Within DFT (r2SCAN), BaCaMg2Ni [P4/mmm, no. 123] is found to have an absorption cross section per unit volume of a small sphere in water from 400 to 700 nm of 23 μm²/μm³ and an absorption cross section per unit volume of a small sphere in water from 700 to 1350 nm of 8.8 μm²/μm³.